DFT results

formula, space group, functional, result
UReB4, P2/m, r²SCAN, conventional cell volume (Z = 5) 309.3 Å³; volume per atom 10.31 Å³
GeSi3, Pmn21, PET-OMat-S (machine-learned potential), cell volume (8 atoms) 169.1 Å³; volume per atom 21.13 Å³
Na3TbCl6, R-3, r²SCAN, unit cell volume (hexagonal axes) 807.3 Å³; number of formula units Z 3
MgZnMo2N4, P-3m1, r²SCAN, volume of the conventional unit cell 79.03 Å³; number of formula units Z 1